Calculated properties

At the r2SCAN+rVV10 level, the ML HfS2/Pt3Sn(111) interface shows a rigid work of separation of 0.674 J/m^2, an equilibrium interlayer distance deq of 2.696 Å, a WF of the contact of 5.190 eV and a change in E_vac after adding the 2D layer of 0.041 eV.

According to r2SCAN+rVV10, the ML SnS/1T-TaS2 interface has a rigid work of separation of 0.388 J/m^2, an equilibrium interlayer distance deq of 2.98 Å and a WF of the contact of 5.19 eV.

At the r2SCAN+rVV10 level, the ML HfSe2/RuAl(110) interface shows a rigid work of separation of 1.115 J/m^2, an equilibrium interlayer distance deq of 2.454 Å, a WF of the contact of 4.864 eV and a change in E_vac after adding the 2D layer of 0.003 eV.

At the r2SCAN+rVV10 level, monolayer WSSe (S side down) on TiC(100) shows a rigid work of separation of 0.440 J/m^2, an equilibrium interlayer distance deq of 3.11 Å, a WF of the contact of 4.67 eV and a change in E_vac after adding the 2D layer of -0.742 eV.

At the r2SCAN+rVV10 level, the ML MoSSe (S side down)/1T-TaS2 interface shows a rigid work of separation of 0.311 J/m^2, an equilibrium interlayer distance deq of 3.228 Å and a WF of the contact of 5.187 eV.

At the r2SCAN+rVV10 level, the ML SnS2/Ru(10-11) interface (remark: the sheet didn't stay whole) shows a rigid work of separation of 7.332 J/m^2, an equilibrium interlayer distance deq of 1.472 Å, a WF of the contact of 5.062 eV and a change in E_vac after adding the 2D layer of 0.817 eV.

According to r2SCAN+rVV10, the ML PtS2/Os(10-10) interface (remark: the sheet didn't stay whole) has a rigid work of separation of 2.888 J/m^2, an equilibrium interlayer distance deq of 1.822 Å, a WF of the contact of 5.160 eV and a change in E_vac after adding the 2D layer of 0.359 eV.

At the r2SCAN+rVV10 level, the ML WS2/Cd(0001) interface shows a rigid work of separation of 0.451 J/m^2, an equilibrium interlayer distance deq of 3.223 Å, a WF of the contact of 3.825 eV and a change in E_vac after adding the 2D layer of 0.336 eV.

According to r2SCAN+rVV10, the ML GeS/IrO2(110) interface (remark: the sheet didn't stay whole) has a rigid work of separation of 2.91 J/m^2, an equilibrium interlayer distance deq of 1.34 Å, a WF of the contact of 5.98 eV and a change in E_vac after adding the 2D layer of -1.24 eV.

According to r2SCAN+rVV10, the ML GeS/NiTe2 interface has a rigid work of separation of 0.360 J/m^2, an equilibrium interlayer distance deq of 3.19 Å, a WF of the contact of 4.65 eV and a change in E_vac after adding the 2D layer of -0.0840 eV.

At the r2SCAN+rVV10 level, the ML PtS2/Sb(01-12) interface shows a rigid work of separation of 0.397 J/m^2, an equilibrium interlayer distance deq of 3.23 Å, a WF of the contact of 4.30 eV and a change in E_vac after adding the 2D layer of 0.622 eV.

According to r2SCAN+rVV10, monolayer MoSSe (Se side down) on Au(100) has a rigid work of separation of 0.721 J/m^2, an equilibrium interlayer distance deq of 2.771 Å, a WF of the contact of 5.176 eV and a change in E_vac after adding the 2D layer of 0.146 eV.

At the r2SCAN+rVV10 level, the ML GaSe/NiTe2 interface shows a rigid work of separation of 0.263 J/m^2, an equilibrium interlayer distance deq of 3.471 Å, a WF of the contact of 4.657 eV and a change in E_vac after adding the 2D layer of -0.156 eV.